According to DFT-r2SCAN, MnCuKS2 (space group Cmme) has a hole mass (along c) of 1.3 m_e, a hole mass (along a) of 1.5 m_e and a hole mass (along b) of 2.9 m_e. According to r2SCAN+U, UCrCsO6 (space group P21/c) has a hole mass (along b) of 13 m_e.